First-principles data

| compound | symmetry | case | method | calculated excitation energy of the lowest bright exciton (using the G0W0 quasiparticle gap) [eV] |
|---|---|---|---|---|
| Na2Al4O7 | P-31m | gap: G0W0 | the Bethe-Salpeter equation (on r2SCAN's bands, from G0W0's gap) | 6.73 |